hexagonal C2Mo in P6222 / PET-OMAD-S (machine-learned potential) / cell volume (9 atoms): 77.46 Å³
inverse perovskite Ca3OSn / DFT (r2SCAN) / cell volume: 111.8 Å³ / number of formula units Z: 1 / volume per atom: 22.36 Å³
cubic AsBa6Bi2N in Fm-3m / r²SCAN+rVV10 / cell volume (Z = 4): 1572 Å³
β-OPb in Pbcm / r²SCAN+rVV10 / cell volume: 153.7 Å³ / number of formula units Z: 4 / volume per atom: 19.22 Å³
monoclinic C2H10N2OS3W in P21/c / r²SCAN+D3(BJ) / cell volume (76 atoms): 863.4 Å³
orthorhombic Cd4Sn2Sr in Cmmm / DFT (r2SCAN) / cell volume (14 atoms): 368.1 Å³
fluorite O2Ti in Fm-3m / MACE-MPA-0+D3(BJ) (machine-learned potential) / cell volume (Z = 4): 110.5 Å³
cubic AsNaSr in F-43m / optB88-vdW / cell volume: 370.2 Å³ / number of atoms in the cell: 12
Ta2Mo3C5 in P-6m2 / SevenNet-l3i5 (machine-learned potential) / cell volume (10 atoms): 107.9 Å³
Ba4ZrN4 in P-1 / DFT (r2SCAN) / cell volume: 406.3 Å³ / number of atoms in the cell: 18
orthorhombic CuHfLiSn4Zr in Pmm2 / DFT (r2SCAN) / cell volume: 161.2 Å³ / number of atoms in the cell: 8 / volume per atom: 20.15 Å³
trigonal C2P2TiV3 in P3m1 / vdW-DF-cx / cell volume (Z = 1): 90.55 Å³ / volume per atom: 11.32 Å³
monoclinic AlBi2IS4 in C2/m / PET-MAD-S 1.6 (machine-learned potential) / cell volume: 417.7 Å³ / number of formula units Z: 2
chalcopyrite AgFeSe2 / DFT (PBE) / cell volume (Z = 4): 386.4 Å³
trigonal InO3Sn in P-31m / DFT (r2SCAN) / cell volume (Z = 2): 172.1 Å³
orthorhombic Fe2RbSe3 in Cmcm / DFT (r2SCAN) / cell volume: 651.6 Å³ / number of atoms in the cell: 24 / volume per atom: 27.15 Å³
hexagonal Ga2GeNi3 in P63/mmc / DFT (r2SCAN) / cell volume: 166.0 Å³ / number of formula units Z: 2
cubic MgO4Tl2 in Fd-3m / hybrid DFT (HSE06) / cell volume: 776.2 Å³ / number of atoms in the cell: 56 / volume per atom: 13.86 Å³
rhombohedral Mg2O5Zn3 in R3m / SevenNet-0 (machine-learned potential) / cell volume (hexagonal axes): 371.0 Å³ / number of formula units Z: 3 / volume per atom: 12.37 Å³
orthorhombic Hf3N4Ru in Cmmm / DFT-LDA (remark: doubtful: it relaxed to a cell whose proportions differ from the given one's by over 8%) / cell volume: 172.2 Å³ / number of formula units Z: 2 / volume per atom: 10.76 Å³
alpha-CdIn2Se4 / SevenNet-l3i5 (machine-learned potential) / cell volume: 213.1 Å³ / number of formula units Z: 1
orthorhombic Ga2Os in Fddd / DFT (r2SCAN) / cell volume (24 atoms): 339.1 Å³
cubic C6Sr in Pm-3m / PET-OMat-S (machine-learned potential) / cell volume (7 atoms): 71.51 Å³
rhombohedral GeHf5N8 in R-3m / DFT (PBEsol) / cell volume (hexagonal axes, Z = 3): 527.1 Å³ / volume per atom: 12.55 Å³
tetragonal Cl10Ni3Rb4 in I4/mmm / DFT (r2SCAN) / cell volume (Z = 2): 833.0 Å³
Li53N18H in P3m1 / hybrid DFT (HSE06) / cell volume: 601.2 Å³ / number of atoms in the cell: 72
monoclinic MgPb2SSeTe in Cm / r²SCANh / cell volume: 663.9 Å³ / number of atoms in the cell: 24
tetragonal CdIr2SiSr2 in P4mm / hybrid DFT (HSE06) / cell volume (Z = 1): 148.2 Å³
rhombohedral CuF4In in R-3m / SevenNet-0 (machine-learned potential) / cell volume (hexagonal axes): 229.9 Å³ / number of atoms in the cell: 18
Co2Pt2CuRu2 in Pm / DFT (PBEsol) / cell volume (Z = 2): 181.3 Å³
As2STe2 in Cm / DFT (PBEsol) / cell volume: 512.7 Å³ / number of formula units Z: 4
tetragonal Ca2O6ScTa in P4/mmm / DFT (r2SCAN) / cell volume (10 atoms): 129.3 Å³